Within DFT (PBEsol), Bi₂LiNaS₄ (space group #10) is found to have a static dielectric constant of 116.4. Within r²SCAN+U and HSE06, BiNi₂O₆Y (space group #146) is found to have a static dielectric constant of 12.5. Within DFT (r2SCAN), H₄La₂S (space group #166) is found to have a static dielectric constant of 14.2. Within DFT (r2SCAN), Ag₂S₄SiZn (space group #7) is found to have a static dielectric constant of 8.5. Within r²SCAN+U and HSE06, SnV2O6 (space group C2/m) is found to have a static dielectric constant of 23.8. Na₂S₅ (space group #62) was studied in DFT (r2SCAN), where its static dielectric constant equals 6.3. half-Heusler CoGeNb was studied in DFT (r2SCAN), where its static dielectric constant equals 31.9. Ca₃PbS₄ (space group #123) (6 GPa) was studied in DFT (r2SCAN) (remark: doubtful), where its static dielectric constant equals 17.2. Within DFT (r2SCAN), CdMg₂Te₄Zn (space group #6) (-1.2% isotropic strain within the (001) plane) is found to have a static dielectric constant of 8.7. defect antifluorite CoLi₆O₄ was studied in r²SCAN+U and HSE06, where its static dielectric constant equals 8.5. Within DFT (r2SCAN), Cu3NbSe2S2 (space group Cmm2) is found to have a static dielectric constant of 6.8. Within DFT (r2SCAN), Ba₂F₆Zn (space group #164) (uniaxial strain ∥ [0001]: +1.5%) is found to have a static dielectric constant of 13.4. Within DFT (PBEsol), Sr4SiGeO8 (space group F222) is found to have a static dielectric constant of 9.0. In2Ge2O7 (space group Fd-3m) was studied in r²SCAN+D3(BJ)-ATM, where its static dielectric constant equals 19.2. Within DFT (r2SCAN), Al₃InSb₄ (space group #121) (+2% isotropic strain within the (100) plane) (remark: doubtful) is found to have a static dielectric constant of 13.0. ScCu2GaO4 (space group P-3m1) was studied in r²SCAN+D3(BJ)-ATM, where its static dielectric constant equals 11.0.